{"formula": "K2Th2S5", "sg": "Cmce", "xc": "r2SCAN+rVV10", "conduction-band density-of-states effective mass [mₑ]": 1.2, "conduction band effective density of states N_c at 300 K [per cm³]": 3.5e+19, "ΔE to next CB [eV]": 1.10, "effective hole mass [mₑ]": 1.1, "valence band DOS mass [mₑ]": 3.1, "effective density of states for holes at T = 300 K [per cm³]": 1.4e+20}
{"formula": "Rb2CaGeI6", "sg": "Fm-3m", "xc": "r2SCAN+rVV10", "conduction-band density-of-states effective mass [mₑ]": 0.90, "conduction band effective density of states N_c at 300 K [per cm³]": 2.1e+19, "ΔE to next CB [eV]": 0.57, "effective hole mass [mₑ]": 2.1, "valence band DOS mass [mₑ]": 12, "effective density of states for holes at T = 300 K [per cm³]": 1e+21}
{"formula": "C12H13BN8", "sg": "P21", "xc": "r2SCAN+rVV10", "conduction-band density-of-states effective mass [mₑ]": 10, "conduction band effective density of states N_c at 300 K [per cm³]": 8e+20, "ΔE to next CB [eV]": 0.00, "effective hole mass [mₑ]": 9.8, "valence band DOS mass [mₑ]": 10, "effective density of states for holes at T = 300 K [per cm³]": 8.5e+20}
{"formula": "PbPu2Cl8", "sg": "C2/m", "xc": "r2SCAN+rVV10", "conduction-band density-of-states effective mass [mₑ]": 21, "conduction band effective density of states N_c at 300 K [per cm³]": 2.4e+21, "gap to the next-higher conduction band in the same spin channel [eV]": 0.03, "valence band DOS mass [mₑ]": 23, "effective density of states for holes at T = 300 K [per cm³]": 2.7e+21, "energy offset ΔE to the next same-spin valence band [eV]": 0.04}
{"formula": "CuGaSnSe4", "sg": "I-4", "xc": "r2SCAN+rVV10", "conduction-band density-of-states effective mass [mₑ]": 0.14, "conduction band effective density of states N_c at 300 K [per cm³]": 1.3e+18, "ΔE to next CB [eV]": 1.36, "effective hole mass [mₑ]": 0.84, "valence band DOS mass [mₑ]": 2.8, "effective density of states for holes at T = 300 K [per cm³]": 1.2e+20}
{"formula": "Na2MgPuCl8", "sg": "P2/m", "xc": "r2SCAN+rVV10", "conduction-band density-of-states effective mass [mₑ]": 9.9, "conduction band effective density of states N_c at 300 K [per cm³]": 7.8e+20, "gap to the next-higher conduction band in the same spin channel [eV]": 0.05, "energy distance to the bottom of the conduction band of opposite spin [eV]": 1.11, "effective hole mass [mₑ]": 19, "valence band DOS mass [mₑ]": 10}
{"formula": "Ca2LuSbO6", "sg": "C2/m", "xc": "DFT (r2SCAN)", "conduction-band density-of-states effective mass [mₑ]": 0.43, "conduction band effective density of states N_c at 300 K [per cm³]": 7.1e+18, "ΔE to next CB [eV]": 1.49, "effective hole mass [mₑ]": 2.3, "valence band DOS mass [mₑ]": 2.9, "effective density of states for holes at T = 300 K [per cm³]": 1.2e+20}
{"formula": "Li4NiNbO6", "sg": "C2", "xc": "r2SCAN+U", "conduction-band density-of-states effective mass [mₑ]": 4.4, "conduction band effective density of states N_c at 300 K [per cm³]": 2.3e+20, "gap to the next-higher conduction band in the same spin channel [eV]": 1.49, "effective hole mass [mₑ]": 3.0, "valence band DOS mass [mₑ]": 3.6, "effective density of states for holes at T = 300 K [per cm³]": 1.7e+20}